Calculated properties

| Formula | Symmetry | Method | Remark | Result |
|---|---|---|---|---|
| cubic NiCo3Si8 | Pm-3m, no. 221 | r²SCAN | - | volume of the unit cell 150.8 Å³; number of atoms in the cell 12 |
| cubic Pb | Im-3m, no. 229 | PET-OMAD-S (machine-learned potential) | - | volume of the unit cell 59.80 Å³; number of atoms in the cell 2 |
| BiSbS2I2 | Pmn21 | r2SCAN+D3(BJ) | - | volume of the unit cell 367.0 Å³; number of atoms in the cell 12; volume per atom 30.58 Å³ |
| orthorhombic GaInS3 | Cmc21, no. 36 | MACE-MPA-0+D3(BJ) (machine-learned potential) | - | volume of the unit cell 439.5 Å³; number of atoms in the cell 20 |
| orthorhombic SnBa3O | Imma, no. 74 | HISS+SOC | - | volume of the unit cell (20 atoms) 648.3 Å³; volume per atom 32.41 Å³ |
| rhombohedral GeBi4Br2 | R-3m, no. 166 | r2SCAN+D4 | - | volume of the unit cell (hexagonal axes, 21 atoms) 677.2 Å³; volume per atom 32.25 Å³ |
| PtS2 | P21/c | rev-vdW-DF2 | - | volume of the unit cell (Z = 2) 116.7 Å³ |
| β-MoGe2 | I4/mmm, no. 139 | r²SCAN | - | volume of the unit cell (Z = 2) 90.24 Å³; volume per atom 15.04 Å³ |
| Nb5MoCo4 | P4/mmm | r²SCAN | - | volume of the unit cell (10 atoms) 145.5 Å³ |
| monoclinic Sb4S3Te3 | Cm, no. 8 | PBE+D3 | - | volume of the unit cell 579.6 Å³; number of atoms in the cell 20; volume per atom 28.98 Å³ |
| cuprite Cu2O | - | LDA | - | volume of the unit cell (Z = 2) 73.06 Å³ |
| monoclinic In4CuAg | C2/m, no. 12 | PBEsol | doubtful: it relaxed to a cell whose proportions differ from the given one's by over 8% | volume of the unit cell 249.4 Å³; number of formula units Z 2; volume per atom 20.78 Å³ |
| chalcopyrite CdGeAs2 | I-42d | SCAN0 | - | volume of the unit cell 394.1 Å³; number of atoms in the cell 16 |
| tetragonal LuYB4C4 | P4/m, no. 83 | PBEsol | - | volume of the unit cell (Z = 1) 97.24 Å³ |
| cubic Fe3Ge | Pm-3m, no. 221 | MACE-MPA-0 (machine-learned potential) | - | volume of the unit cell (4 atoms) 48.81 Å³; volume per atom 12.20 Å³ |
| rhombohedral MgAgF3 | R-3c, no. 167 | r2SCAN+rVV10 | - | volume of the unit cell (hexagonal axes) 352.2 Å³; number of formula units Z 6; volume per atom 11.74 Å³ |
| tetragonal AlAgSiSe4 | I-4, no. 82 | r2SCAN+rVV10 | - | volume of the unit cell (14 atoms) 340.5 Å³; volume per atom 24.32 Å³ |
| cubic CsNO3 | - | PBEsol | - | volume of the unit cell (Z = 8) 721.2 Å³ |
| MnFeRhP | I-4 | r²SCAN | - | volume of the unit cell 412.8 Å³; number of atoms in the cell 32; volume per atom 12.90 Å³ |
| orthorhombic ZnHg2S2Se | Imm2, no. 44 | vdW-DF-cx | - | volume of the unit cell (12 atoms) 303.1 Å³ |
| tetragonal Ga2AsSb | P-4m2, no. 115 | PBEsol | - | volume of the unit cell (4 atoms) 82.65 Å³ |
| orthorhombic PbFeO4B | Pnma, no. 62 | HSE06 | - | volume of the unit cell 359.5 Å³; number of formula units Z 4 |
| monoclinic C12H14N2O2Te4 | P21/c, no. 14 | HSE06+D3 | - | volume of the unit cell (68 atoms) 907.0 Å³ |
| tetragonal Ga3SbAs2 | I-4m2, no. 119 | r2SCAN+rVV10 | - | volume of the unit cell (156 atoms) 3805 Å³; volume per atom 24.39 Å³ |